First-principles data

With r2SCAN + spin-orbit coupling, we obtain for CuMn4GaSe8 (space group F-43m) a Cu orbital moment for magnetization along the a axis of 0.011 μB and a Mn orbital moment for magnetization along the a axis of 0.015 μB.
With r2SCAN + spin-orbit coupling, we obtain for tetragonal Fe₇SnN₂ (space group P4/mmm, tetragonal) an orbital moment μL of Sn for spins parallel to the c axis of -0.003 μB, an orbital moment μL of N for spins parallel to the c axis of 0.003 μB, a Sn orbital moment for magnetization along the a axis of -0.002 μB and a N orbital moment for magnetization along the a axis of 0.003 μB.
With r2SCAN + spin-orbit coupling, we obtain for orthorhombic V₂RuIr (space group Cmcm, orthorhombic) an orbital magnetic moment of vanadium with spins along the b axis of 0.013 μB, an orbital magnetic moment of ruthenium with spins along the b axis of -0.003 μB, an orbital magnetic moment of iridium with spins along the b axis of -0.004 μB, a V orbital moment for magnetization along the a axis of 0.001 μB and a Ru orbital moment for magnetization along the a axis of 0.002 μB.
Calculations on monoclinic FeCrV₄O₁₂ (space group C2, monoclinic) with r2SCAN + spin-orbit coupling yield a local orbital moment on Fe with [1 0 0.92] as the spin quantisation axis of 0.019 μB, a local orbital moment on Cr with [1 0 0.92] as the spin quantisation axis of -0.028 μB, a local orbital moment on Fe with [−0.10 0 1] as the spin quantisation axis of 0.017 μB and a local orbital moment on Cr with [−0.10 0 1] as the spin quantisation axis of -0.027 μB.
With r2SCAN + spin-orbit coupling, we obtain for orthorhombic WMnCo (space group Imma, orthorhombic) a Mn orbital moment for magnetization along the a axis of 0.042 μB.
Calculations on tetragonal CrCoPt₂ (space group I4/mmm, tetragonal) with r2SCAN + spin-orbit coupling yield an orbital moment μL of Cr for spins parallel to the c axis of 0.023 μB, an orbital moment μL of Co for spins parallel to the c axis of 0.081 μB, a Cr orbital moment for magnetization along [110] of 0.043 μB and a Co orbital moment for magnetization along [110] of 0.059 μB.
Calculations on rhombohedral Y₂VCo₁₆ (space group R3m, rhombohedral) with r2SCAN + spin-orbit coupling yield an orbital moment μL of V for spins parallel to the c axis of -0.008 μB and a V orbital moment for magnetization along the a axis of -0.033 μB.
Calculations on tetragonal V₂Co₂Pd (space group P4/mbm, tetragonal) with r2SCAN + spin-orbit coupling yield an orbital moment μL of V for spins parallel to the c axis of 0.003 μB and a V orbital moment for magnetization along the a axis of 0.001 μB.
Calculations on hexagonal FeCoPt (space group P6₃/mmc, hexagonal) with r2SCAN + spin-orbit coupling yield an orbital moment μL of Pt for spins parallel to the c axis of 0.092 μB.
With r2SCAN + spin-orbit coupling, we obtain for orthorhombic NbVIrPt (space group Pmmm, orthorhombic) an orbital moment μL of V for spins parallel to the c axis of 0.007 μB and an orbital magnetic moment of vanadium with spins along the b axis of 0.002 μB.
With r2SCAN + spin-orbit coupling, we obtain for cubic VCrMnGa (space group F4̄3m, cubic) a V orbital moment for magnetization along the a axis of -0.016 μB, a Cr orbital moment for magnetization along the a axis of -0.009 μB and a Mn orbital moment for magnetization along the a axis of 0.012 μB.
With r2SCAN + spin-orbit coupling, we obtain for rhombohedral Cu₃Ni₃S₈ (space group R3̄m, rhombohedral) a Ni orbital moment for magnetization along the a axis of 0.022 μB.
Calculations on BaCoRhO6 (space group P1) with r2SCAN + spin-orbit coupling yield a local orbital moment on Co with [0.74 −0.75 1] as the spin quantisation axis of 0.028 μB, a local orbital moment on Rh with [0.74 −0.75 1] as the spin quantisation axis of 0.010 μB, a local orbital moment on Co with [1 −0.96 −0.56] as the spin quantisation axis of 0.029 μB and a local orbital moment on Rh with [1 −0.96 −0.56] as the spin quantisation axis of 0.018 μB.
With r2SCAN + spin-orbit coupling, we obtain for CrSnF4 (space group C2/c) an orbital magnetic moment of chromium with spins along the b axis of -0.017 μB.
With r2SCAN + spin-orbit coupling, we obtain for rhombohedral Zr₂V₂Co₁₅ (space group R3̄m, rhombohedral) an orbital moment μL of Zr for spins parallel to the c axis of -0.020 μB.
Calculations on tetragonal ZrCo₂RuB (space group P4/mmm, tetragonal) with r2SCAN + spin-orbit coupling yield a Co orbital moment for magnetization along the a axis of 0.030 μB.
Calculations on CsFeO2 (space group Fd-3m) with r2SCAN + spin-orbit coupling yield a Fe orbital moment for magnetization along the a axis of 0.011 μB.
With r2SCAN + spin-orbit coupling, we obtain for Ti2CrMnIr2Al2 (space group P-4m2) an orbital magnetic moment of titanium with spins along the b axis of 0.006 μB.
Calculations on monoclinic AgFe(SeO₄)₂ (space group C2/m, monoclinic) with r2SCAN + spin-orbit coupling yield a local orbital moment on Ag with [−0.75 −0.11 1] as the spin quantisation axis of 0.005 μB.
With r2SCAN + spin-orbit coupling, we obtain for hexagonal Zr₆FeSb₂ (space group P6̄2m, hexagonal) a Fe orbital moment for magnetization along [210] of 0.042 μB.
With r2SCAN + spin-orbit coupling, we obtain for tetragonal MnAu₄ (space group I4/m, tetragonal) an orbital moment μL of Au for spins parallel to the c axis of 0.011 μB and an Au orbital moment for magnetization along the a axis of 0.011 μB.
Calculations on Hf3Fe2Co (space group P4/mmm) with r2SCAN + spin-orbit coupling yield an orbital magnetic moment of cobalt with spins along the b axis of 0.062 μB, a Fe orbital moment for magnetization along the a axis of 0.006 μB and a Co orbital moment for magnetization along the a axis of 0.057 μB.
Calculations on tetragonal SrFe₂C₂ (space group I4/mmm, tetragonal) with r2SCAN + spin-orbit coupling yield an orbital moment μL of Fe for spins parallel to the c axis of 0.014 μB.
With r2SCAN + spin-orbit coupling, we obtain for cubic MoMnIrGe (space group F4̄3m, cubic) a Mo orbital moment for magnetization along the a axis of 0.037 μB, a Mn orbital moment for magnetization along the a axis of 0.046 μB and an Ir orbital moment for magnetization along the a axis of -0.023 μB.
With r2SCAN + spin-orbit coupling, we obtain for orthorhombic VRhP (space group Pnma, orthorhombic) an orbital magnetic moment of rhodium with spins along the b axis of 0.001 μB and an orbital moment μL of Rh for spins parallel to the c axis of 0.003 μB.
Calculations on MnP-type CoAs with r2SCAN + spin-orbit coupling yield a Co orbital moment for magnetization along the a axis of 0.010 μB and an orbital magnetic moment of cobalt with spins along the b axis of 0.007 μB.
With r2SCAN + spin-orbit coupling, we obtain for tetragonal Hf₃Fe₂In (space group P4/mmm, tetragonal) an orbital moment μL of Fe for spins parallel to the c axis of 0.049 μB and a Fe orbital moment for magnetization along the a axis of 0.038 μB.
With r2SCAN + spin-orbit coupling, we obtain for orthorhombic Cs₂FeCrS₄ (space group Fddd, orthorhombic) an orbital moment μL of Cr for spins parallel to the c axis of -0.024 μB and an orbital magnetic moment of chromium with spins along the b axis of -0.023 μB.
With r2SCAN + spin-orbit coupling, we obtain for rhombohedral Mn₃V₃Se₈ (space group R3̄m, rhombohedral) an orbital moment μL of V for spins parallel to the c axis of -0.052 μB and a V orbital moment for magnetization along the a axis of -0.045 μB.
With r2SCAN + spin-orbit coupling, we obtain for cubic NbCo₄Ga (space group F4̄3m, cubic) a Nb orbital moment for magnetization along the a axis of -0.015 μB and a Co orbital moment for magnetization along the a axis of 0.074 μB.
Calculations on ScRh4PdGa2 (space group P4/mmm) with r2SCAN + spin-orbit coupling yield a Pd orbital moment for magnetization along the a axis of 0.033 μB.
With r2SCAN + spin-orbit coupling, we obtain for tetragonal Ni₂PtAl (space group P4/mmm, tetragonal) an orbital moment μL of Pt for spins parallel to the c axis of 0.020 μB and a Pt orbital moment for magnetization along the a axis of 0.036 μB.